Mg-Al compound MgAl₃ (R3̄m), spin-orbit: if heavy by isotropic Eliashberg theory in r2SCAN => superconducting temperature by isotropic Eliashberg theory in r2SCAN, with any correction for spin-orbit coupling 0.7 K
La-Ir-In compound LaIrIn₂ (Pbcm), spin-orbit: if heavy by Eliashberg theory (on r2SCAN's linear response, with PBEsol's spin-orbit correction) => superconducting temperature by isotropic Eliashberg theory in r2SCAN, with any correction for spin-orbit coupling 0.0 K, superconducting temperature by anisotropic Eliashberg theory in r2SCAN, with any correction for spin-orbit coupling 0.0 K, electron-phonon coupling λ in r2SCAN, with any correction for spin-orbit coupling 0.37, logarithmic mean energy of the phonons that couple in r2SCAN, with any correction for spin-orbit coupling 9.2 meV, Sommerfeld coefficient γ in r2SCAN, with any correction for spin-orbit coupling 4.87 mJ/(mol K²), product of λ and the phonons' mean square energy 45.2 meV²